Computed values

| Formula | Symmetry | Theory | Result |
|---|---|---|---|
| rhombohedral Cu1 Ni5 Sb2 | R-3m | DFT-PBEsol | volume of the unit cell (hexagonal axes) 303.8 Å³; number of formula units Z 3 |
| orthorhombic C2 Ni1 W2 | Fmm2 | DFT-r2SCAN | cell volume (Z = 32) 1678 Å³; volume per atom 10.49 Å³ |